Simulation summary

According to DFT-r2SCAN, hexagonal Cu1 Ge1 S7 Y3 (P6_3) has a distance to the next valence band of 0.00 eV.

According to DFT-r2SCAN, a neutral C vacancy defect (Vac_{C}) (next to 1 C) in monoclinic yttrium dicarbide (C2/m) (24-atom simulation cell) has a density of states within about 0.4 eV of the Fermi level of 0.165 states/eV per atom.

At the DFT-HSE06 level, rhombohedral Al6 As5 P1 (R3) shows a density of 3.500 g/cm³, a mean distance to the nearest neighbour of 2.422 Å, a lattice constant a of 6.893 Å, a lattice constant c of 19.63 Å and a mean distance from the Al site to its 4 nearest neighbours of 2.443 Å.

According to HSE06 with spin–orbit coupling, free carriers (electrons) in tetragonal Ca4 In2 N1 (I4_1/amd) has a Seebeck coefficient at 900 K (doping 1e+18 per cm³) of 22 μV/K, a Seebeck coefficient at 900 K (doping 1e+19 per cm³) of 22 μV/K, a Seebeck coefficient at 900 K (doping 1e+20 per cm³) of 22 μV/K and a Seebeck coefficient at 900 K (doping 1e+21 per cm³) of 25 μV/K.